First-principles data

Q: What does DFT-r2SCAN give for CuRhGeS4 (Imma)?
A: The rms displacement of Ge along the a axis at 298 K is 0.074 angstrom, the rms displacement of Ge along the b axis at 298 K is 0.085 angstrom, the rms vibrational amplitude of germanium in the c direction at 298 K is 0.070 angstrom, the rms displacement of S along the a axis at 298 K is 0.072 angstrom, the rms displacement of S along the b axis at 298 K is 0.070 angstrom and the rms vibrational amplitude of sulfur in the c direction at 298 K is 0.069 angstrom.

Q: What does DFT-r2SCAN give for BaGeSi3O9 (P-6c2, no. 188)?
A: The rms vibrational amplitude of oxygen in the c direction at 298 K is 0.096 angstrom and the O RMS displacement ⊥ c at 298 K is 0.084 angstrom.

Task: estimate the DFT-r2SCAN result for tetragonal YOCl (P4/nmm).
Answer: rms vibrational amplitude of yttrium in the c direction at 298 K 0.089 angstrom, Y RMS displacement ⊥ c at 298 K 0.072 angstrom, rms vibrational amplitude of oxygen in the c direction at 298 K 0.101 angstrom, O RMS displacement ⊥ c at 298 K 0.071 angstrom, rms vibrational amplitude of chlorine in the c direction at 298 K 0.104 angstrom and Cl RMS displacement ⊥ c at 298 K 0.119 angstrom

Q: What does r2SCAN+rVV10 give for ordered In0.75Al0.25Sb (I-42m, no. 121)?
A: The rms vibrational amplitude of indium in the c direction at 298 K is 0.123 angstrom, the In RMS displacement ⊥ c at 298 K is 0.123 angstrom, the rms vibrational amplitude of aluminum in the c direction at 298 K is 0.114 angstrom, the Al RMS displacement ⊥ c at 298 K is 0.116 angstrom, the rms vibrational amplitude of antimony in the c direction at 298 K is 0.111 angstrom and the Sb RMS displacement ⊥ c at 298 K is 0.112 angstrom.

Task: estimate the DFT-r2SCAN result for lutetium tantalum oxide (LuTa3O9) (Pnma, no. 62).
Answer: rms displacement of Lu along the a axis at 298 K 0.061 angstrom, rms displacement of Lu along the b axis at 298 K 0.067 angstrom, rms vibrational amplitude of lutetium in the c direction at 298 K 0.073 angstrom, rms displacement of Ta along the a axis at 298 K 0.052 angstrom, rms displacement of Ta along the b axis at 298 K 0.055 angstrom and rms vibrational amplitude of tantalum in the c direction at 298 K 0.055 angstrom

Task: estimate the DFT-r2SCAN result for the Cu-Al compound Cu2Al3 (P-3m1, no. 164).
Answer: rms vibrational amplitude of copper in the c direction at 298 K 0.079 angstrom, Cu RMS displacement ⊥ c at 298 K 0.088 angstrom, rms vibrational amplitude of aluminum in the c direction at 298 K 0.085 angstrom and Al RMS displacement ⊥ c at 298 K 0.089 angstrom

Q: What does r2SCAN+U+rVV10 give for Mn2PdO6 (P-31m)?
A: The rms vibrational amplitude of manganese in the c direction at 298 K is 0.089 angstrom, the Mn RMS displacement ⊥ c at 298 K is 0.054 angstrom, the rms vibrational amplitude of palladium in the c direction at 298 K is 0.085 angstrom, the Pd RMS displacement ⊥ c at 298 K is 0.051 angstrom, the rms vibrational amplitude of oxygen in the c direction at 298 K is 0.090 angstrom and the O RMS displacement ⊥ c at 298 K is 0.069 angstrom.

Q: What does DFT-r2SCAN give for Ag2SiP2 (I-42d, no. 122)?
A: The rms vibrational amplitude of silver in the c direction at 298 K is 0.140 angstrom, the Ag RMS displacement ⊥ c at 298 K is 0.147 angstrom, the rms vibrational amplitude of silicon in the c direction at 298 K is 0.083 angstrom, the Si RMS displacement ⊥ c at 298 K is 0.081 angstrom, the rms vibrational amplitude of phosphorus in the c direction at 298 K is 0.100 angstrom and the P RMS displacement ⊥ c at 298 K is 0.086 angstrom.

Q: What does DFT-r2SCAN give for CsCaP3O9 (Pnma, no. 62)?
A: The rms displacement of P along the a axis at 298 K is 0.108 angstrom, the rms displacement of P along the b axis at 298 K is 0.098 angstrom, the rms vibrational amplitude of phosphorus in the c direction at 298 K is 0.097 angstrom, the rms displacement of O along the a axis at 298 K is 0.141 angstrom, the rms displacement of O along the b axis at 298 K is 0.140 angstrom and the rms vibrational amplitude of oxygen in the c direction at 298 K is 0.127 angstrom.

Task: estimate the r2SCAN+U result for manganese platinum fluoride (MnPtF6) (R-3, no. 148).
Answer: rms vibrational amplitude of manganese in the c direction at 298 K 0.095 angstrom, Mn RMS displacement ⊥ c at 298 K 0.104 angstrom, rms vibrational amplitude of platinum in the c direction at 298 K 0.083 angstrom, Pt RMS displacement ⊥ c at 298 K 0.090 angstrom, rms vibrational amplitude of fluorine in the c direction at 298 K 0.130 angstrom and F RMS displacement ⊥ c at 298 K 0.126 angstrom

Q: What does DFT-r2SCAN give for strontium rhodium iridium oxide (Sr2RhIrO8) (P-1, no. 2)?
A: The rms displacement of Sr along the a axis at 298 K is 0.101 angstrom, the rms displacement of Sr along the b axis at 298 K is 0.089 angstrom, the rms vibrational amplitude of strontium in the c direction at 298 K is 0.084 angstrom, the rms displacement of Rh along the a axis at 298 K is 0.082 angstrom, the rms displacement of Rh along the b axis at 298 K is 0.059 angstrom and the rms vibrational amplitude of rhodium in the c direction at 298 K is 0.076 angstrom.

Q: What does DFT-r2SCAN give for yttrium aluminum nitride (YAl3N4) (Cm, no. 8)?
A: The rms displacement of N along the a axis at 298 K is 0.070 angstrom, the rms displacement of N along the b axis at 298 K is 0.069 angstrom and the rms vibrational amplitude of nitrogen in the c direction at 298 K is 0.069 angstrom.

Q: What does DFT-r2SCAN give for BaGa2B2O7 (Cmcm, no. 63)?
A: The rms displacement of Ba along the a axis at 298 K is 0.099 angstrom, the rms displacement of Ba along the b axis at 298 K is 0.075 angstrom, the rms vibrational amplitude of barium in the c direction at 298 K is 0.100 angstrom, the rms displacement of Ga along the a axis at 298 K is 0.072 angstrom, the rms displacement of Ga along the b axis at 298 K is 0.079 angstrom and the rms vibrational amplitude of gallium in the c direction at 298 K is 0.087 angstrom.

Q: What does DFT-r2SCAN give for NaAl(CO3)(OH)2 (Imma)?
A: The rms displacement of Na along the a axis at 298 K is 0.126 angstrom, the rms displacement of Na along the b axis at 298 K is 0.148 angstrom, the rms vibrational amplitude of sodium in the c direction at 298 K is 0.121 angstrom, the rms displacement of Al along the a axis at 298 K is 0.069 angstrom, the rms displacement of Al along the b axis at 298 K is 0.100 angstrom and the rms vibrational amplitude of aluminum in the c direction at 298 K is 0.082 angstrom.

Task: estimate the r2SCAN+U result for calcium manganese tin oxide (CaMnSnO4) (Imma, no. 74).
Answer: rms displacement of Ca along the a axis at 298 K 0.087 angstrom, rms displacement of Ca along the b axis at 298 K 0.087 angstrom, rms vibrational amplitude of calcium in the c direction at 298 K 0.080 angstrom, rms displacement of Mn along the a axis at 298 K 0.086 angstrom, rms displacement of Mn along the b axis at 298 K 0.090 angstrom and rms vibrational amplitude of manganese in the c direction at 298 K 0.091 angstrom

Q: What does DFT-r2SCAN give for SrLaGaO4 (I4mm)?
A: The rms vibrational amplitude of strontium in the c direction at 298 K is 0.064 angstrom, the Sr RMS displacement ⊥ c at 298 K is 0.079 angstrom, the rms vibrational amplitude of lanthanum in the c direction at 298 K is 0.060 angstrom, the La RMS displacement ⊥ c at 298 K is 0.081 angstrom, the rms vibrational amplitude of gallium in the c direction at 298 K is 0.082 angstrom and the Ga RMS displacement ⊥ c at 298 K is 0.054 angstrom.